Computed values

La3ONSe2 (space group C2/m, #12); r2SCAN meta-GGA; calculated band gap volume deformation potential: 4.99 eV